Crystal  Space group  Functional  Result
RbFe2F5  Imma, no. 74  PBE+U  volume of the conventional unit cell (32 atoms) 534.7 Å³
RbBiGeS4  P2_1/c, no. 14  r2SCAN meta-GGA  volume of the conventional unit cell (Z = 4) 791.3 Å³
VO2  Pbcn, no. 60  r2SCAN meta-GGA  volume of the conventional unit cell 234.2 Å³; number of formula units Z 8
SrTl2P2  P6_3/mmc, no. 194  DFT (PBEsol)  volume of the conventional unit cell (10 atoms) 271.1 Å³
SrHfN2  P4/nmm, no. 129  PET-OMat-S (machine-learned potential)  volume of the conventional unit cell 135.0 Å³; number of atoms in the cell 8; volume per atom 16.88 Å³
cubic LaAlO3  -  DFT (PBEsol)  volume of the conventional unit cell 53.46 Å³; number of formula units Z 1
olivine Co2SiO4  -  r2SCAN meta-GGA  volume of the conventional unit cell 292.3 Å³; number of atoms in the cell 28; volume per atom 10.44 Å³
Nb3Mo4Cu  I4/mmm, no. 139  MACE-MPA-0 (machine-learned potential)  volume of the conventional unit cell 262.4 Å³; number of atoms in the cell 16; volume per atom 16.40 Å³
ThCuAs2  P4/nmm, no. 129  r2SCAN meta-GGA  volume of the conventional unit cell (Z = 2) 161.7 Å³
CsNa2FeO3  Pmmn, no. 59  PBE+U  volume of the conventional unit cell 257.9 Å³; number of formula units Z 2; volume per atom 18.42 Å³
Ge2STe  R-3m  DFT (PBEsol)  volume of the conventional unit cell (hexagonal axes) 266.5 Å³; number of atoms in the cell 12
La8IrGa3  P6_3mc, no. 186  r2SCAN meta-GGA  volume of the conventional unit cell 724.6 Å³; number of formula units Z 2
Cs2NiH5  P4/mmm  r²SCAN+rVV10  volume of the conventional unit cell 149.4 Å³; number of atoms in the cell 8
CsPbI3  P4/mbm, no. 127  PET-MAD-S 1.6+D3(BJ) (machine-learned potential)  volume of the conventional unit cell 480.4 Å³; number of formula units Z 2; volume per atom 48.04 Å³
CsVS3  Immm, no. 71  r²SCAN+rVV10  volume of the conventional unit cell 599.0 Å³; number of formula units Z 4; volume per atom 29.95 Å³
rhombohedral B4C  R-3m, no. 166  vdW-DF2  volume of the conventional unit cell (hexagonal axes) 340.2 Å³; number of atoms in the cell 45
P2O3  P4_2/mcm, no. 132  DFT (PBEsol)  volume of the conventional unit cell 107.4 Å³; number of atoms in the cell 10
fluorite-type SnO2  Fm-3m, no. 225  r2SCAN meta-GGA  volume of the conventional unit cell (12 atoms) 130.9 Å³; volume per atom 10.91 Å³
Pd2Au5Zn  Pbam, no. 55  r2SCAN meta-GGA  volume of the conventional unit cell (Z = 2) 262.1 Å³; volume per atom 16.38 Å³
brucite MgH2O2  P-3m1, no. 164  PBE+D3(BJ)  volume of the conventional unit cell (Z = 1) 39.46 Å³; volume per atom 7.893 Å³
Ge3Sn  P3m1, no. 156  DFT (PBEsol)  volume of the conventional unit cell (4 atoms) 102.7 Å³; volume per atom 25.67 Å³
FeGe15Te8Se8  P1, no. 1  r2SCAN meta-GGA  volume of the conventional unit cell (32 atoms) 823.7 Å³; volume per atom 25.74 Å³
MnCr2O2F4  P42/mnm  r²SCAN+U  volume of the conventional unit cell 202.7 Å³; number of atoms in the cell 18; volume per atom 11.26 Å³
Ba3Al3P5  R-3c, no. 167  r²SCAN+rVV10  volume of the conventional unit cell (hexagonal axes, Z = 18) 5354 Å³
LaPtSbO6  P-31m, no. 162  r2SCAN meta-GGA  volume of the conventional unit cell 254.6 Å³; number of atoms in the cell 18
MgZn3Al  P2_1/m, no. 11  r2SCAN meta-GGA  volume of the conventional unit cell 162.9 Å³; number of atoms in the cell 10; volume per atom 16.29 Å³
V5Ge3  I4/mcm, no. 140  r²SCAN-L  volume of the conventional unit cell (Z = 4) 439.0 Å³
C8H8OSe2  P-1, no. 2  rVV10  volume of the conventional unit cell (38 atoms) 410.9 Å³
TaNb3As2P2  Cm, no. 8  DFT (PBEsol)  volume of the conventional unit cell 261.1 Å³; number of formula units Z 2
SrCaTiZrO6  F-43m  r2SCAN meta-GGA  volume of the conventional unit cell 514.8 Å³; number of formula units Z 4
ThAuAl  P-62m, no. 189  r2SCAN meta-GGA  volume of the conventional unit cell 203.9 Å³; number of atoms in the cell 9
Ba3AlP3  Cmce, no. 64  r²SCAN+rVV10  volume of the conventional unit cell (Z = 8) 1694 Å³